Simulation summary

- zinc-blende SiGe, Sn_Ge–As_Si center, alloy in an ordered configuration: r2SCAN (remark: As_Si–Sn_Ge(+1) can rearrange into a lower defect; Sn_Ge(0) can rearrange into a lower defect) binding energy (positive if they attract) (As_Si(+1) + Sn_Ge(0) → As_Si–Sn_Ge(+1)) 0.14 eV
- wurtzite BeO (P6_3mc), H_i–Li_Be center: r2SCAN binding energy (positive if they attract) (Li_Be(0) + H_i(+1) → Li_Be–H_i(+1)) 0.54 eV, binding energy (positive if they attract) (Li_Be(-1) + H_i(+1) → Li_Be–H_i(0)) 1.20 eV, binding energy (positive if they attract) (Li_Be(-1) + H_i(-1) → Li_Be–H_i(-2)) -0.43 eV
- wurtzite AlN, Zr_Al–Ge_Al center: HSE06 binding energy (positive if they attract) (Ge_Al(+1) + Zr_Al(+1) → Ge_Al–Zr_Al(+2)) -0.55 eV, binding energy (positive if they attract) (Ge_Al(-1) + Zr_Al(+1) → Ge_Al–Zr_Al(0)) 1.20 eV, binding energy (positive if they attract) (Ge_Al(-1) + Zr_Al(0) → Ge_Al–Zr_Al(-1)) 1.30 eV
- quartz (SiO2) (P3_221), Mg_Si–As_Si center: HSE06 (remark: the host may rearrange around Mg_Si(0)) binding energy (positive if they attract) (between neutral defects) 4.07 eV
- corundum (Al2O3), Zr_Al–C_O center: HSE06 (remark: C_O–Zr_Al(-3) has rearranged away from the named sites; the host may rearrange around C_O–Zr_Al(-3)) binding energy (positive if they attract) (Fermi level at the conduction band's bottom) 0.09 eV
- monoclinic HfO2 (P2_1/c), W_Hf–Si_Hf center: HSE06 (remark: some electrons of Si_Hf(-2) may be the host's own) binding energy (positive if they attract) (Si_Hf(-2) + W_Hf(-1) + e⁻ → Si_Hf–W_Hf(-4)) -0.43 eV
- rock-salt MgO, Ga_Mg–Ga_Mg center: HSE06 binding energy (positive if they attract) (Ga_Mg(+1) + Ga_Mg(+1) → Ga_Mg–Ga_Mg(+2)) -0.43 eV, binding energy (positive if they attract) (Ga_Mg(-1) + Ga_Mg(+1) → Ga_Mg–Ga_Mg(0)) 0.42 eV, binding energy (positive if they attract) (Ga_Mg(-1) + Ga_Mg(-1) → Ga_Mg–Ga_Mg(-2)) -0.12 eV
- monoclinic Ga2O3, O_i–F_O center: HSE06 (remark: the host may rearrange around F_O–O_i(+2)) binding energy (positive if they attract) (F_O(+1) + O_i(+1) → F_O–O_i(+2)) -0.18 eV
- rutile TiO2, Vac_Ti–Vac_O center: HSE06 (remark: sensitive to the host's soft mode; the host may rearrange around v_O–v_Ti(0); the host may rearrange around v_Ti(0)) binding energy (positive if they attract) (between neutral defects) 4.57 eV
- cubic Sc2O3, N_O–Al_Sc center: PBE0 (remark: Al_Sc–N_O(+5) can rearrange into a lower defect; the host may rearrange around Al_Sc–N_O(+5)) binding energy (positive if they attract) (Al_Sc(+1) + N_O(+4) → Al_Sc–N_O(+5)) 0.63 eV
- ZrHfO4 (Pc), Mg_Hf–Ga_Hf center, alloy in an ordered configuration: HSE06 (remark: some electrons of Ga_Hf–Mg_Hf(-5) may be the host's own; Ga_Hf–Mg_Hf(-5) may not be converged; the host may rearrange around Ga_Hf–Mg_Hf(-5); some electrons of Ga_Hf(-3) may be the host's own; the host may rearrange around Ga_Hf(-3)) binding energy (positive if they attract) (Fermi level at the conduction band's bottom) -0.62 eV
- 4H-SiC (P63mc), As on Si's site next to As on Si's site: r2SCAN binding energy (positive if they attract) (As_Si(+1) + As_Si(+1) → As_Si–As_Si(+2)) -0.47 eV
- ZnGaInO4 (P2/m), H_i–N_O center, alloy in an ordered configuration: PBE0 binding energy (positive if they attract) (N_O(-1) + H_i(+1) → N_O–H_i(0)) 1.43 eV
- molybdenite (MoS2) (P6_3/mmc), H_i–Re_Mo center: r2SCAN (remark: the donor level of Re_Mo is probably too deep) binding energy (positive if they attract) (Re_Mo(+1) + H_i(+1) → Re_Mo–H_i(+2)) -0.48 eV, binding energy (positive if they attract) (Re_Mo(0) + H_i(0) → Re_Mo–H_i(0)) 0.78 eV
- Si2N2O (Cmc2_1), Vac_O–C_N center: PBE0 binding energy (positive if they attract) (C_N(0) + v_O(+2) → C_N–v_O(+2)) 0.05 eV, binding energy (positive if they attract) (C_N(0) + v_O(+1) → C_N–v_O(+1)) 1.15 eV, binding energy (positive if they attract) (C_N(0) + v_O(0) → C_N–v_O(0)) 0.24 eV, binding energy (positive if they attract) (C_N(-1) + v_O(0) → C_N–v_O(-1)) 0.24 eV, binding energy (positive if they attract) (C_N(-1) + v_O(-1) → C_N–v_O(-2)) -0.43 eV
- α-GaN, Vac_N–C_N center: HSE06 binding energy (positive if they attract) (C_N(0) + v_N(+2) → C_N–v_N(+2)) 1.26 eV, binding energy (positive if they attract) (C_N(-1) + v_N(+1) → C_N–v_N(0)) 0.64 eV
- β-Si3N4, O_N–Hf_Si center: PBE0 (remark: some electrons of Hf_Si(-2) may be the host's own; the host may rearrange around O_N(-1)) binding energy (positive if they attract) (Hf_Si(-2) + O_N(-1) → Hf_Si–O_N(-3)) 1.96 eV
- zinc-blende GaAs (F-43m), Li_i–Mg_Ga center: HSE06 binding energy (positive if they attract) (Fermi level at the valence band's top) 0.36 eV, binding energy (positive if they attract) (Fermi level at mid-gap) 0.36 eV, binding energy (positive if they attract) (Fermi level at the conduction band's bottom) 0.36 eV, binding energy (positive if they attract) (between neutral defects) 1.71 eV
- cubic Y2O3 (Ia-3), N_O–Ge_Y center: PBE0 (remark: some electrons of Ge_Y–N_O(-3) may be the host's own; some electrons of Ge_Y(-2) may be the host's own) binding energy (positive if they attract) (Ge_Y(-2) + N_O(-1) → Ge_Y–N_O(-3)) 0.12 eV
- HfSiO4 (I41/amd), P on Si's site next to a vacancy of O: r2SCAN binding energy (positive if they attract) (P_Si(+1) + v_O(+2) → P_Si–v_O(+3)) -0.89 eV, binding energy (positive if they attract) (P_Si(+1) + v_O(0) → P_Si–v_O(+1)) 1.15 eV, binding energy (positive if they attract) (P_Si(-1) + v_O(0) → P_Si–v_O(-1)) 1.11 eV, binding energy (positive if they attract) (P_Si(-1) + v_O(-2) → P_Si–v_O(-3)) 2.17 eV
- 2H-WS2 (P6_3/mmc), Vac_S–Re_W center: HSE06 (remark: the donor level of Re_W is probably too deep) binding energy (positive if they attract) (Re_W(+1) + v_S(0) → Re_W–v_S(+1)) 0.08 eV, binding energy (positive if they attract) (Re_W(0) + v_S(0) → Re_W–v_S(0)) 1.01 eV, binding energy (positive if they attract) (Re_W(0) + v_S(-1) → Re_W–v_S(-1)) 1.19 eV
- c-Si, Na_i–Al_Si center: HSE06 binding energy (positive if they attract) (Fermi level at the valence band's top) 0.62 eV, binding energy (positive if they attract) (Fermi level at mid-gap) 0.62 eV, binding energy (positive if they attract) (Fermi level at the conduction band's bottom) 0.62 eV, binding energy (positive if they attract) (between neutral defects) 1.76 eV
- 3C-GaP, Zn_Ga–Zn_Ga center: HSE06 binding energy (positive if they attract) (Fermi level at the valence band's top) 0.12 eV, binding energy (positive if they attract) (Fermi level at mid-gap) -0.35 eV, binding energy (positive if they attract) (Fermi level at the conduction band's bottom) -0.35 eV, binding energy (positive if they attract) (between neutral defects) 0.12 eV
- cubic In2O3, F_i–Zn_In center: HSE06 (remark: Zn_In–F_i(0) can rearrange into a lower defect; the host may rearrange around Zn_In–F_i(0); Zn_In–F_i can rearrange into a lower defect; F_i can rearrange into a lower defect) binding energy (positive if they attract) (Zn_In(0) + F_i(0) → Zn_In–F_i(0)) 0.51 eV